First-principles data

According to SCAN, Na2Ti2As2O [I4/mmm] (remark: in its own antiferromagnetic order) has a magnetic moment per formula unit of 0.00 μB.

At the r2SCAN meta-GGA level, Fe2Co3Ni2 [C2/m] shows a magnetic moment of 12.48 μB per formula unit.